Task: estimate the r2SCAN meta-GGA result for GeLi2MnSe4 (space group Pmn21).
Answer: mean Li Bader volume 3.8 Å³, mean Mn Bader volume 15.7 Å³, mean Ge Bader volume 15.6 Å³ and mean Se Bader volume 38.3 Å³

Task: estimate the PET-MAD-S 1.6 (machine-learned potential) result for HgMgSn2Te4 (space group P2/m).
Answer: formation energy from the elements -0.40 eV atom⁻¹

Q: What does DD-r2SCANH with spin-orbit coupling give for GeLi3Rh3Sn2TiZr2 (space group I-4m2)?
A: The difference between the lowest direct and fundamental band gaps (E_dir − Eg) in DD-r2SCANH is 0.18 eV.

Task: estimate the r2SCAN meta-GGA result for Ag2CaF8Sn (space group P2/m).
Answer: B/G 2.21, P-wave velocity VP 3.34 km/s, sound velocity vT (shear mode) 1.77 km/s, mean sound velocity vm 1.98 km/s, Debye temperature θD 242 K and κ_min 0.65 W/mK

Q: What does HSE06+SOC give for electrons in Cs2In3 (space group I4/mmm)?
A: The Seebeck coefficient at 900 K and a carrier concentration of 1e+18 cm⁻³ is -122 μV K⁻¹, the Seebeck coefficient at 900 K and a carrier concentration of 1e+19 cm⁻³ is -137 μV K⁻¹, the Seebeck coefficient at 900 K and a carrier concentration of 1e+20 cm⁻³ is -133 μV K⁻¹ and the Seebeck coefficient at 900 K and a carrier concentration of 1e+21 cm⁻³ is -63 μV K⁻¹.

Task: estimate the r2SCAN+rVV10 result for a-Ge–Te–Se (50 at.% Ge, 23 at.% Te and 27 at.% Se) (remark: a learned potential made the glass).
Answer: ρ 5.18 g/cm^3

Task: estimate the r2SCAN with HSE06 band edges result for an Ag-site vacancy (V_Ag) in Ag6Mo10O33 (space group P-1) (Wyckoff position 2i (0.35, 0.01, 0.25), chemical potentials set by the decomposition products) (remark: further charges may be stable).
Answer: ΔEf(q = -1) with the Fermi energy at the VBM 2.23 eV

Task: estimate the r2SCAN+rVV10 with HSE06 band edges result for P4/nmm SrTiN2(001) grown on I-42m Cu2CdSnTe4(001).
Answer: valence-band edge of SrTiN2 above that of Cu2CdSnTe4 0.0280 eV and conduction-band edge of SrTiN2 above that of Cu2CdSnTe4 1.43 eV

Q: What does r2SCAN meta-GGA give for CuO3Rb3 (space group P-1)?
A: The theoretical bandgap is 1.47 eV.

Task: estimate the vdW-DF3-opt2 result for 3R-tantalum(IV) sulfide.
Answer: barrier height for layer gliding 1.69 meV/Å^2 and sliding energy barrier (higher value if there are two interlayer gaps) 1.69 meV/Å^2

Q: What does r2SCAN meta-GGA give for KCuRuF6 (space group C2)?
A: The separation of the two highest valence bands in the VBM spin channel is 0.06 eV and the depth of the opposite-spin valence-band top below the VBM is 0.53 eV.

Task: estimate the r2SCAN meta-GGA result for Pt3ScTi2 (space group P2/m).
Answer: plasma frequency ωp 2.84 eV, root-mean-square Fermi velocity 2.99 ×10⁵ m/s, ρλ 20.1 ×10⁻¹⁶ Ω m², smallest intraband plasma frequency 2.03 eV, ωp,max 3.33 eV and product of bulk resistivity and mean free path (ρ0λ) along the optimal axis 15.0 ×10⁻¹⁶ Ω m²